Calculated properties

## As2Ti5 (P21/m, monoclinic)
r2SCAN+rVV10 results
volume: 16.1 Å³ per atom

## Y3Al4Ge2 (P-62m)
r2SCAN results
theoretical band gap: 0.00 eV

## CaY2Cu2 (P4/mbm)
r2SCAN results
absorption of a small sphere in water (400 to 700 nm): 36 μm²/μm³
absorption of a small sphere in water (700 to 1350 nm): 5.6 μm²/μm³

## NSc2Zr(0 1 1) (Immm, orthorhombic), top layer Zr, then Sc
r2SCAN results
work function: 3.25 eV

## CaGaSc (P4/nmm, tetragonal)
r2SCAN results
mean Bader charge (Ca): 1.31 e
mean Bader charge (Sc): 1.37 e
mean Bader charge (Ga): -2.68 e

## AlN4Sc3 (Pmn21, orthorhombic)
r2SCAN results
volume: 11.0 Å³ per atom

## DyRbS2 (R-3m, rhombohedral), Fe-on-Dy substitution
DD-RSH-CAM results
remark: 4f levels left out
transition level above valence band (+3/0): 0.33 eV
transition level below conduction band (+3/0): 3.62 eV
transition level above valence band (0/-1): 1.93 eV
transition level below conduction band (0/-1): 2.02 eV

## La2Cu2Zn3 (C2/m)
r2SCAN results
colour CIELAB (L*): 85
colour CIELAB (a*): -2
colour CIELAB (b*): 2
colour CIELAB (C*): 3

## AsO4Tl (Cmcm, orthorhombic)
r2SCAN + SOC results
valence spin splitting: 0.00 meV
valence spin splitting coefficient α: 0.00 eV Å
conduction spin splitting: 0.00 meV
conduction spin splitting coefficient α: 0.00 eV Å

## Dy4InNi(1 1 1) (F-43m, cubic), NSP calculation
r2SCAN results
surface energy: 1.11 J/m²

## CuOZr3(1 3 0) (Cmcm, orthorhombic)
RPBE results
adsorption energy of H by RPBE: -0.90 eV

## F3RbTa (Pm-3m, cubic), -2.25% (001) biaxial strain
LDA results
volume: 14.7 Å³ per atom

## Lu3MoO (R-3c, rhombohedral)
PBEsol results
density of states within about 0.2 eV of the Fermi level: 0.541 states/eV per atom

## Cu2ErGe2 (I4/mmm, tetragonal)
r2SCAN results
highest phonon frequency: 286 cm-1
mean phonon frequency: 151 cm-1
Debye temperature of the mean phonon frequency: 290 K
widest phonon gap: 37 cm-1
zero point energy: 28.1 meV/atom
isochoric specific heat at 298 K: 0.269 J/(g K)

## B6Sc2W (P6/mmm, hexagonal)
r2SCAN results
resistivity at 300 K: 12.8 μΩ cm

## Ag2GeS2Te (Imm2, orthorhombic)
HSE06 + SOC results
undoped Seebeck coefficient with scattering by density of states (600 K): -713 μV/K
undoped Seebeck coefficient with scattering by density of states (900 K): -459 μV/K